Q: What does r2SCAN+rVV10 give for Hf5Zn2Al in Fmmm?
A: The DOS near EF (about ±0.4 eV) is 0.752 states/eV per atom.

Task: estimate the PBEsol result for Ag3GaTe4 in I-42m.
Answer: DOS near EF (about ±0.4 eV) 0.553 states/eV per atom

Q: What does r2SCAN give for Co substituting for Fe in Fe3Ge2 in C2/m (1 in 18)?
A: The DOS near EF (about ±0.4 eV) is 0.486 states/eV per atom, the spin polarization P close to the Fermi level is -12.65 %, the total magnetization of the cell is 39.88 μ_B and the highest spin magnetic moment among all atomic sites is 2.537 μ_B.

Task: estimate the r2SCAN result for Zr4AsS5 in C2/m.
Answer: DOS near EF (about ±0.4 eV) 0.416 states/eV per atom

Q: What does OFR2 give for the neutral V_La defect in LaZnHfAs3 in P21/m (periodic cell with 24 atoms)?
A: The DOS near EF (about ±0.4 eV) is 0.322 states/eV per atom.

Task: estimate the LDA result for Zr6MnIn2 in P-62m.
Answer: DOS near EF (about ±0.4 eV) 1.120 states/eV per atom

Q: What does PBEsol give for the Sb_Sn defect (next to 1 Ge and 3 Sn) in Sn3Ge7Si2 in P3m1 (1 out of 9)?
A: The DOS near EF (about ±0.4 eV) is 0.226 states/eV per atom.

Q: What does r2SCAN+SOC give for the neutral V_Ca defect in CaRuIrSi2 in I-4m2 (periodic cell with 25 atoms)?
A: The DOS near EF (about ±0.4 eV) is 0.392 states/eV per atom.